Pd4Au3 [Immm] | r2SCAN meta-GGA | B_0 172 GPa
NaMgGa(SO4)3 [R3c] | r2SCAN shifted to the HSE06 gap | ordinary index n_o at 589 nm (E ⊥ c) 1.57 | RI at 589 nm (along c) 1.58